First-principles data

Bi2SnSe4 [R-3m] was studied in vdW-DF3-opt2, where its net magnetic moment equals 0.00 μB/formula unit.
rhombohedral TlLuSe2 [R-3m, no. 166] was studied in rev-vdW-DF2, where its net magnetic moment equals 0.00 μB/formula unit.
NbNiP [Pnma] was studied in r2SCAN meta-GGA, where its net magnetic moment equals 0.00 μB/formula unit.
tetragonal Be3As2 (beryllium arsenide) [I-42d, no. 122] was studied in r2SCAN meta-GGA, where its net magnetic moment equals 0.00 μB/formula unit.
tetragonal Ti2Ni9Zn [P4/mmm, no. 123] was studied in r2SCAN meta-GGA, where its net magnetic moment equals 1.34 μB/formula unit.
Within revTPSS, tetragonal Sc2IrCo [P4/mmm, no. 123] is found to have a net magnetic moment of 0.34 μB/formula unit.
half-Heusler titanium cobalt antimonide was studied in revPBE, where its net magnetic moment equals 0.00 μB/formula unit.
Within r2SCAN meta-GGA, AsCl5 [Pmmn] is found to have a net magnetic moment of 0.00 μB/formula unit.
tetragonal ZrNi2Ir [P4/mmm, no. 123] was studied in r2SCAN meta-GGA, where its net magnetic moment equals 0.4 μB/formula unit.
monoclinic Ga2Se5 [C2, no. 5] was studied in r2SCAN+rVV10, where its net magnetic moment equals 0.00 μB/formula unit.
Within r2SCAN+D4, (AsH2Cl)(PH2Cl) [P1] is found to have a net magnetic moment of 0.00 μB/formula unit.
Within r2SCAN+rVV10, β-copper iodide [P-3m1, no. 164] is found to have a net magnetic moment of 0.00 μB/formula unit.